{"compound": "hexagonal tungsten disulfide (0001) covered by trigonal aluminum arsenate (0001)", "method": "r2SCAN+rVV10", "shortest distance across the interface [Å]": 2.67}